Simulation summary

Al₂FePu (space group Cmcm) by r2SCAN → net moment 0.98 μB/atom
GaCuCs₄Te₄ (space group P-42m) by r²SCAN+rVV10 → net moment 0.00 μB/atom
CoNiCsCl₆ (space group P312) by r²SCAN+U+rVV10 → net moment 0.22 μB/atom
SnMnCaO₄ (space group Pmc2₁) by r²SCAN+U → net moment 0.00 μB/atom
VNb₂Sr₃O₉ (space group P-3m1) by r²SCAN+U → net moment 0.00 μB/atom
RuGd₃O₇ (space group Cmcm) by r²SCAN+rVV10 (remark: the magnetic order is undecided) → net moment 0.36 μB/atom
Al₄Fe₃Mn₂ (space group P-3m1) by r2SCAN → net moment 1.49 μB/atom
Mo₅V₅Nb₂ (space group C2/m) by r2SCAN → net moment 0.09 μB/atom
Ba2YMgSb3 (space group P63/mmc) by r2SCAN → net moment 0.00 μB/atom
Co₂La₈C (space group C2/m) by r2SCAN → net moment 0.06 μB/atom
La2ZnVO6 (space group P21/c) by r²SCAN+U → net moment 0.00 μB/atom
Mn₅Sc (space group P6/mmm), on the lattice of ScCo5 by LDA → net moment 0.00 μB/atom
Al2GeSiTe6 (space group P-31m) by r²SCAN+rVV10 → net moment 0.00 μB/atom
ZrNiZnO₅ (space group P2/c) by r²SCAN+U → net moment 0.00 μB/atom
CrMg₂LaH₈ (space group P-3m1) by r2SCAN → net moment 0.00 μB/atom
ZnLaSrSbO₆ (space group P-1) by r2SCAN → net moment 0.00 μB/atom
AlFe₂O₄ (space group I-4m2) by r²SCAN+U → net moment 0.00 μB/atom
K₄Cu₃O₅B (space group P-4) by r²SCAN+U → net moment 0.00 μB/atom
ThSe₂O₇ (space group P2₁/c) by r2SCAN → net moment 0.00 μB/atom
FeWO4 (space group P-1) by HSE06 → net moment 0.67 μB/atom
SnAlMn (space group P4/nmm), spins 90° spiral by LDA → net moment 0.00 μB/atom
Ta2Co2RuIrZn2 (space group P-4m2) by r2SCAN → net moment 0.01 μB/atom
WBa₂F₈ (space group C2/m) by r²SCAN+U → net moment 0.18 μB/atom
CuPt₄CoRu₂ (space group P4/mmm), -1% biaxial strain in the (001) plane by r²SCAN-L → net moment 0.55 μB/atom